First-principles data

| Crystal | Symmetry | System | Theory | Remark | Result |
|---|---|---|---|---|---|
| Sc3In2YN6 | Amm2 | - | PBEsol | - | CBM effective mass 0.28 mₑ |
| La2Zr2O5Se2 | I4/mmm | - | r2SCAN | - | Vzz(La) 5.85 ×10²¹ V/m²; EFG asymmetry (La) 0.00; size of the La NMR quadrupolar coupling CQ 29.1 MHz; highest nuclear quadrupole resonance frequency of lanthanum 6.24 MHz; Vzz(Zr) 4.63 ×10²¹ V/m²; EFG asymmetry (Zr) 0.00 |
| Ba3Au2Zn2As4 | P-3m1 | - | BLYP | - | lowest optical phonon frequency at Γ (imaginary shown as negative) 32.46 cm⁻¹ |
| polar orthorhombic zirconia | - | S_O, site 4a at 0.13 0.43 0.36 | r2SCAN with HSE06 band edges | - | unpaired electron number in the q = +4 state 0.00; unpaired electron number in the q = +2 state 0.00; unpaired electron number in the q = 0 state 0.00; unpaired electron number in the q = -2 state 0.00; unpaired electron number in the q = -3 state 1 |
| Ag7Mn6PoF42 | P-1 | - | r2SCAN+U | - | atomic volume 13.3 Å^3/atom |
| LiSrHoSe3 | C2/m | - | r2SCAN+rVV10 | - | average Bader volume of Li 4.0 Å^3; average Bader volume of Sr 19.3 Å^3; average Bader volume of Ho 15.8 Å^3; average Bader volume of Se 36.9 Å^3 |
| Y6RhPd2 | P21/c | - | r2SCAN | - | number of electrons in occupied 4d states per Y atom 1.9; occupied Y 4d band center relative to the Fermi level -1.75 eV; number of electrons in occupied 4d states per Rh atom 8.4; occupied Rh 4d band center relative to the Fermi level -3.07 eV; number of electrons in occupied 4d states per Pd atom 9.3; occupied Pd 4d band center relative to the Fermi level -3.60 eV |
| TlInSiF6 | P3m1 | - | r2SCAN | - | conduction-band effective mass parallel to the ab plane 0.81 mₑ; electron effective mass me* along the c direction 0.89 mₑ |
| BaZnTe2O7 | Ama2 | holes | HSE06+SOC | - | thermoelectric power at 600 K and a carrier density of 1e+18 cm⁻³ 712 μV/K; thermoelectric power at 600 K and a carrier density of 1e+19 cm⁻³ 513 μV/K; thermoelectric power at 600 K and a carrier density of 1e+20 cm⁻³ 316 μV/K; thermoelectric power at 600 K and a carrier density of 1e+21 cm⁻³ 128 μV/K |
| Ba4LaSe5 | I4/mmm | - | r2SCAN+rVV10 | - | plasma energy ħω_p 2.08 eV; Fermi-surface rms average of vF 4.84 ×10⁵ m/s; electrical resistivity times electron MFP 57.3 ×10⁻¹⁶ Ω m²; lowest plasma frequency ωp 1.01 eV; ħω_p (max) 2.44 eV; resistivity × MFP along the best axis 42.4 ×10⁻¹⁶ Ω m² |
| Zr3Co6Ga2 | Im-3m | - | r2SCAN | - | on-site magnetic moment m_Zr -0.09 μB; on-site magnetic moment m_Co 1.37 μB |
| YSbO3 | R3m | - | r2SCAN | - | atomic volume 17.7 Å^3/atom |
| AgCuCdSiTe4 | I-4 | +1% biaxial strain in the (110) plane | HSE06 | without LO-TO splitting | highest optical phonon frequency at Γ 357 cm⁻¹ |
| CaBi2HfO6 | R3 | at 300 K | r2SCAN | - | lattice thermal conductivity κL 1.9 W/m-K; isotope-pure lattice thermal conductivity (LTC) 1.9 W/m-K; κL at 100 nm grain size 1.6 W/m-K; thermal diffusivity α (lattice only) 0.83 mm²/s; CV 2.30 MJ/(m³ K); anharmonic phonon line width in % of frequency (heat-capacity-weighted average) 5.6 |
| amorphous O0.6La0.4 | - | Cl_i, mean over sites, Fermi level at the valence band's top, against Cl2 molecules | HSE06 | this method failed its lab check; a learned potential made the glass | formation energy of the defect with charge 0 -0.32 eV; formation energy of the defect with charge -1 0.59 eV |
| Sr3Ni4Si4 | Immm | - | r2SCAN | - | C_abs/V of a small sphere in water (400–700 nm) 29 μm²/μm³; C_abs/V of a small sphere in water (700–1350 nm) 6.8 μm²/μm³ |
| K2MgH4 | I4/mmm | K_i | r2SCAN with HSE06 band edges | - | unpaired electron number in the q = +1 state 0.00; unpaired electron number in the q = 0 state 1 |
| Ca2IrAuC | P4/mmm | - | r2SCAN | - | 450 nm reflectance 41 %; 550 nm reflectance 44 %; 633 nm reflectance 45 %; 650 nm reflectance 49 % |
| Rh2SnBi | P-6m2 | - | r2SCAN | - | atomic volume 20.0 Å^3/atom |
| CsPdTe | C2/m | - | HSE06 | - | calculated energy gap 0.00 eV |
| PtGe2 on Si(111) | - | - | r2SCAN with HSE06 band edges | - | n-type Schottky barrier 0.755 eV; p-type Schottky barrier 0.364 eV |
| Ga2Al4O9 | P-3c1 | - | r2SCAN | - | bulk modulus B 249 GPa |
| CaMg5Pt2 | Immm | - | r2SCAN | - | energy width ΔE of the hyperbolic window 0.00 eV; average interband ε₂ between 800 and 2500 nm 35 |
| Zr3Mn | Cmcm | - | r2SCAN | - | N(EF) 1.08 per eV per atom |